DFT results

Ba2PtP2 (space group C2/m); r²SCAN+rVV10; mean atoms-in-molecules (AIM) basin volume for Ba 26.7 Å^3; mean atoms-in-molecules (AIM) basin volume for Pt 25.2 Å^3; mean atoms-in-molecules (AIM) basin volume for P 26.7 Å^3
Sc5ZrAs6 (space group C2/m); r2SCAN meta-GGA; mean atoms-in-molecules (AIM) basin volume for Sc 11.0 Å^3; mean atoms-in-molecules (AIM) basin volume for Zr 14.3 Å^3; mean atoms-in-molecules (AIM) basin volume for As 29.3 Å^3
AgHg2Br6 (space group C2/c); r²SCAN+rVV10; mean atoms-in-molecules (AIM) basin volume for Ag 19.8 Å^3; mean atoms-in-molecules (AIM) basin volume for Hg 23.9 Å^3; mean atoms-in-molecules (AIM) basin volume for Br 33.9 Å^3
Na3YBi2Te6 (space group C2/m); r²SCAN+rVV10; mean atoms-in-molecules (AIM) basin volume for Na 10.3 Å^3; mean atoms-in-molecules (AIM) basin volume for Y 16.6 Å^3; mean atoms-in-molecules (AIM) basin volume for Bi 26.0 Å^3; mean atoms-in-molecules (AIM) basin volume for Te 47.4 Å^3